Rb4HClBr2 (P2/m) / SOGGA / volume of the unit cell 285.9 Å³ / number of formula units Z 1
A15 PtCr3 (Pm-3n) / PET-OMat-S (machine-learned potential) / volume of the unit cell (Z = 2) 107.8 Å³ / volume per atom 13.48 Å³
CuLiK2Te2 (Ibam) / DFT (PBE) / volume of the unit cell 696.7 Å³ / number of formula units Z 4 / volume per atom 29.03 Å³
LiTiZnGa (Pmmm) / PET-MAD-S 1.6 (machine-learned potential) / volume of the unit cell (4 atoms) 60.43 Å³
Al2GaBN4 (Amm2) / PBE+D3(BJ) / volume of the unit cell 423.6 Å³ / number of formula units Z 4 / volume per atom 13.24 Å³
Fe3Zr2Ge (P6_3/mmc) / DFT (PBE) / volume of the unit cell 178.3 Å³ / number of atoms in the cell 12 / volume per atom 14.86 Å³
VRe2 (I4/mmm) / DFT (PBEsol) / volume of the unit cell 83.54 Å³ / number of formula units Z 2 / volume per atom 13.92 Å³
Hf2ZrGeO8 (Pmm2) / WC / volume of the unit cell 130.2 Å³ / number of formula units Z 1
Ge2OsTe2 (P2_1/c) / r2SCAN+rVV10 / volume of the unit cell (Z = 2) 221.5 Å³
LuTlF6 (R-3) / r2SCAN meta-GGA / volume of the unit cell (hexagonal axes, 24 atoms) 410.2 Å³ / volume per atom 17.09 Å³
Pb3La4GeO4 (I4mm) / MACE-MPA-0 (machine-learned potential) / volume of the unit cell 562.3 Å³ / number of formula units Z 2
Au2LaBa (P4/mmm) / r2SCAN meta-GGA / volume of the unit cell 117.5 Å³ / number of formula units Z 1 / volume per atom 29.38 Å³